DFT results

CaCuRuGe2 (space group I-4m2) by PBEsol+DMFT -> Sommerfeld parameter γ 7.605 mJ/(mol K²)
FeV3Nb2 (space group R-3m) by DFT (r2SCAN) -> energy above hull (E_hull) 0.0 meV/atom, E_coh 5.33 eV/atom, DOS at the Fermi level 0.82 per eV per atom, unenhanced Sommerfeld coefficient γ 11.64 mJ/(mol K²), crystallographic density D_x 7.48 g cm⁻³
Ir5RuCr2 (space group I4/mmm) by PBEsol+DMFT -> Sommerfeld parameter γ 42.200 mJ/(mol K²)
Sn4Co (space group I4_1/acd) by DFT (r2SCAN) -> energy above hull (E_hull) 85 meV/atom, E_coh 3.47 eV/atom, DOS at the Fermi level 0.37 per eV per atom, unenhanced Sommerfeld coefficient γ 4.35 mJ/(mol K²), crystallographic density D_x 7.95 g cm⁻³, heat of formation with spin-orbit effects included 0.088 eV/atom